We ran r2SCAN on Ba3NiS4 (R-3c, #167) (remark: another spin order may be lower) and found that its magnetic moment per formula unit is 2.0 μB.